First-principles data

crystal  symmetry  method  remark  result
CaCu4P2  P4_2/mnm  r2SCAN + spin-orbit coupling  The undoped crystal's own electrons and holes change the coefficient by 10 μV/K or more up to 10²¹ per cm³ at 300 K, up to 10²¹ at 600 K and up to 10²¹ at 900 K, and the second set's often at heavier doping and lower temperature too. Those values, of which some even have their sign reversed, hang on the overlap, and on giving electrons and holes the same relaxation time. r2SCAN can close a real gap  ni at room temperature 1.5e+21 cm^-3; ni at 600 K 1.6e+21 cm^-3; ni at 900 K 1.6e+21 cm^-3
HgGeTe  P3m1  r2SCAN + spin-orbit coupling  The undoped crystal's own electrons and holes change the coefficient by 10 μV/K or more up to 10²¹ per cm³ at 300 K, up to 10²¹ at 600 K and up to 10²¹ at 900 K, and the second set's often at heavier doping and lower temperature too. Those values, of which some even have their sign reversed, hang on the overlap, and on giving electrons and holes the same relaxation time. r2SCAN can close a real gap. HSE06 gives these bands no gap  ni at room temperature 1.4e+21 cm^-3; ni at 600 K 1.5e+21 cm^-3; ni at 900 K 1.5e+21 cm^-3
Cu2HgO4  I4_1/a  r2SCAN + spin-orbit coupling  The undoped crystal's own electrons and holes change the coefficient by 10 μV/K or more up to 10²⁰ per cm³ at 600 K and up to 10²¹ at 900 K, and the second set's often at heavier doping and lower temperature too. Those values, of which some even have their sign reversed, hang on the gap, and on giving electrons and holes the same relaxation time. r2SCAN usually makes a gap too narrow. HSE06 gives these bands a gap of 1.58 eV  ni at room temperature 2.5e+16 cm^-3; ni at 600 K 6.7e+18 cm^-3; ni at 900 K 5.6e+19 cm^-3
SrZnAsF  P4/nmm  HSE06 + spin-orbit coupling  -  ni at 900 K 9.1e+15 cm^-3
Cu2CdGeTe2Se2  C2  r2SCAN + spin-orbit coupling  The undoped crystal's own electrons and holes change the coefficient by 10 μV/K or more up to 10¹⁸ per cm³ at 300 K, up to 10¹⁹ at 600 K and up to 10²⁰ at 900 K, and the second set's often at heavier doping and lower temperature too. Those values, of which some even have their sign reversed, hang on the gap, and on giving electrons and holes the same relaxation time. r2SCAN usually makes a gap too narrow. HSE06 gives these bands a gap of 0.69 eV  ni at room temperature 1.3e+17 cm^-3; ni at 600 K 2.5e+18 cm^-3; ni at 900 K 1.2e+19 cm^-3
Sr5Bi2OS  P4/mmm  r2SCAN + spin-orbit coupling  The undoped crystal's own electrons and holes change the coefficient by 10 μV/K or more up to 10¹⁸ per cm³ at 900 K, and the second set's often at heavier doping and lower temperature too. Those values hang on the gap, and on giving electrons and holes the same relaxation time. r2SCAN usually makes a gap too narrow  ni at 600 K 1.4e+16 cm^-3; ni at 900 K 3.2e+17 cm^-3
Tl2PdSe2  Pbam  HSE06 + spin-orbit coupling  -  ni at room temperature 1.5e+18 cm^-3; ni at 600 K 1.7e+19 cm^-3; ni at 900 K 5.4e+19 cm^-3
LaCuSnSe3  P21/m  r2SCAN + spin-orbit coupling  The undoped crystal's own electrons and holes change the coefficient by 10 μV/K or more up to 10¹⁸ per cm³ at 900 K, and the second set's often at heavier doping and lower temperature too. Those values hang on the gap, and on giving electrons and holes the same relaxation time. r2SCAN usually makes a gap too narrow  ni at 600 K 1.1e+15 cm^-3; ni at 900 K 1.2e+17 cm^-3
Hf2ZrNi4Sb4  I-42m  HSE06 + spin-orbit coupling  -  ni at 600 K 3.5e+16 cm^-3; ni at 900 K 1.2e+18 cm^-3
Ba5Sb2OSe  P4/mmm  r2SCAN + spin-orbit coupling  The undoped crystal's own electrons and holes change the coefficient by 10 μV/K or more up to 10¹⁸ per cm³ at 900 K, and the second set's often at heavier doping and lower temperature too. Those values hang on the gap, and on giving electrons and holes the same relaxation time. r2SCAN usually makes a gap too narrow  ni at 600 K 1.9e+16 cm^-3; ni at 900 K 4.1e+17 cm^-3
Ta2Pt3S8  Pbam  HSE06 + spin-orbit coupling  -  ni at 600 K 1.8e+15 cm^-3; ni at 900 K 1.4e+17 cm^-3
Zr2Ni2InBi  I-42d  r2SCAN + spin-orbit coupling  The undoped crystal's own electrons and holes change the coefficient by 10 μV/K or more up to 10¹⁹ per cm³ at 600 K and up to 10²⁰ at 900 K, and the second set's often at heavier doping and lower temperature too. Those values, of which some even have their sign reversed, hang on the gap, and on giving electrons and holes the same relaxation time. HSE06 gives these bands a gap of 0.50 eV  ni at room temperature 2.9e+15 cm^-3; ni at 600 K 1.6e+18 cm^-3; ni at 900 K 1.7e+19 cm^-3
BiSb3Te3S3  Cm  r2SCAN + spin-orbit coupling  The undoped crystal's own electrons and holes change the coefficient by 10 μV/K or more up to 10¹⁸ per cm³ at 300 K, up to 10¹⁹ at 600 K and up to 10¹⁹ at 900 K, and the second set's often at heavier doping and lower temperature too. Those values, of which some even have their sign reversed, hang on the gap, and on giving electrons and holes the same relaxation time. r2SCAN usually makes a gap too narrow. HSE06 gives these bands a gap of 0.27 eV  ni at room temperature 1.1e+17 cm^-3; ni at 600 K 1.6e+18 cm^-3; ni at 900 K 7.1e+18 cm^-3
SrLaAuTe2Se  Cmcm  r2SCAN + spin-orbit coupling  The undoped crystal's own electrons and holes change the coefficient by 10 μV/K or more up to 10¹⁸ per cm³ at 900 K, and the second set's often at heavier doping and lower temperature too. Those values hang on the gap, and on giving electrons and holes the same relaxation time. r2SCAN usually makes a gap too narrow  ni at 600 K 1.5e+15 cm^-3; ni at 900 K 1.1e+17 cm^-3
potassium uranate  I4/mmm  r2SCAN + spin-orbit coupling  -  ni at 900 K 3.3e+16 cm^-3
Hg2CdSe3  Cc  r2SCAN + spin-orbit coupling  The undoped crystal's own electrons and holes change the coefficient by 10 μV/K or more up to 10¹⁹ per cm³ at 300 K, up to 10²⁰ at 600 K and up to 10²⁰ at 900 K, and the second set's often at heavier doping and lower temperature too. Those values, of which some even have their sign reversed, hang on the gap, and on giving electrons and holes the same relaxation time. r2SCAN can close a real gap  ni at room temperature 1.1e+18 cm^-3; ni at 600 K 4.1e+18 cm^-3; ni at 900 K 9.7e+18 cm^-3
ordered HgTe0.75Se0.25  Pmn2_1  HSE06 + spin-orbit coupling  -  ni at room temperature 9.3e+17 cm^-3; ni at 600 K 3.6e+18 cm^-3; ni at 900 K 7.9e+18 cm^-3
CaSb4Te7  P-3m1  HSE06 + spin-orbit coupling  -  ni at room temperature 5.7e+16 cm^-3; ni at 600 K 1.3e+18 cm^-3; ni at 900 K 5.9e+18 cm^-3
ordered CdTe0.8Se0.2  P3m1  HSE06 + spin-orbit coupling  -  ni at 600 K 1.7e+15 cm^-3; ni at 900 K 6.3e+16 cm^-3
BaAu2SnSeS3  P1  HSE06 + spin-orbit coupling  -  ni at 900 K 6e+15 cm^-3
ordered Ga0.5Al0.5P  P-4m2  r2SCAN + spin-orbit coupling  -  ni at 900 K 1.2e+15 cm^-3
SrZn2As2  P-3m1  HSE06 + spin-orbit coupling  -  ni at 600 K 9.2e+14 cm^-3; ni at 900 K 6.2e+16 cm^-3
YIn3S6  P2_1/m  r2SCAN + spin-orbit coupling  -  ni at 900 K 6.5e+15 cm^-3
Nb3S5  P1  HSE06 + spin-orbit coupling  -  ni at room temperature 4.5e+19 cm^-3; ni at 600 K 9.6e+19 cm^-3; ni at 900 K 1.7e+20 cm^-3
AgPt2Se3  P-3m1  r2SCAN + spin-orbit coupling  The undoped crystal's own electrons and holes change the coefficient by 10 μV/K or more up to 10¹⁹ per cm³ at 300 K, up to 10²⁰ at 600 K and up to 10²¹ at 900 K, and the second set's often at heavier doping and lower temperature too. Those values, of which some even have their sign reversed, hang on the gap, and on giving electrons and holes the same relaxation time. r2SCAN usually makes a gap too narrow. HSE06 gives these bands a gap of 0.55 eV  ni at room temperature 5.5e+17 cm^-3; ni at 600 K 1.9e+19 cm^-3; ni at 900 K 8.3e+19 cm^-3
C14 HfAl2  P63/mmc  r2SCAN + spin-orbit coupling  The undoped crystal's own electrons and holes change the coefficient by 10 μV/K or more up to 10²¹ per cm³ at 300 K, up to 10²¹ at 600 K and up to 10²¹ at 900 K, and the second set's often at heavier doping and lower temperature too. Those values, of which some even have their sign reversed, hang on the overlap, and on giving electrons and holes the same relaxation time. HSE06 gives these bands no gap  ni at room temperature 5e+20 cm^-3; ni at 600 K 7.2e+20 cm^-3; ni at 900 K 9.8e+20 cm^-3
Dy2NiAs2  P6_3/mmc  r2SCAN + spin-orbit coupling  The undoped crystal's own electrons and holes change the coefficient by 10 μV/K or more up to 10²¹ per cm³ at 300 K, up to 10²¹ at 600 K and up to 10²¹ at 900 K, and the second set's often at heavier doping and lower temperature too. Those values, of which some even have their sign reversed, hang on the overlap, and on giving electrons and holes the same relaxation time. r2SCAN can close a real gap. In the DFT code and without spin-orbit coupling, HSE06 gives these bands no gap  ni at room temperature 9.3e+20 cm^-3; ni at 600 K 1e+21 cm^-3; ni at 900 K 1.1e+21 cm^-3
ordered Mg0.2Hg0.8Se  I-4m2  r2SCAN + spin-orbit coupling  The undoped crystal's own electrons and holes change the coefficient by 10 μV/K or more up to 10¹⁹ per cm³ at 300 K, up to 10²⁰ at 600 K and up to 10²⁰ at 900 K, and the second set's often at heavier doping and lower temperature too. Those values, of which some even have their sign reversed, hang on the gap, and on giving electrons and holes the same relaxation time. r2SCAN can close a real gap. HSE06 gives these bands a gap of 0.32 eV  ni at room temperature 9.2e+17 cm^-3; ni at 600 K 4e+18 cm^-3; ni at 900 K 1e+19 cm^-3
PtSnS  Pca2_1  HSE06 + spin-orbit coupling  -  ni at 600 K 2.7e+15 cm^-3; ni at 900 K 1.9e+17 cm^-3
iridium(III) sulfide  Pbcn  HSE06 + spin-orbit coupling  -  ni at 900 K 6.9e+15 cm^-3
La2OTe2  Ibam  HSE06 + spin-orbit coupling  -  ni at room temperature 7.6e+13 cm^-3; ni at 600 K 6.8e+16 cm^-3; ni at 900 K 9e+17 cm^-3
SbS2  C2/m  HSE06 + spin-orbit coupling  -  ni at 900 K 4.4e+16 cm^-3